| Crystal | Space group | Case | Functional | (PF/τ)_max (300 K) [×10¹⁰ W/(m K² s)] | (PF/τ)_max (600 K) [×10¹⁰ W/(m K² s)] | (PF/τ)_max (900 K) [×10¹⁰ W/(m K² s)] |
|---|---|---|---|---|---|---|
| Rb2PbCr2O8 | R-3m | electrons | r²SCAN + spin-orbit coupling | 7.7 | 14 | 21 |
| Mg2AsPO7 | Cm | holes | HSE06 + spin-orbit coupling | 8.9 | 14 | 16 |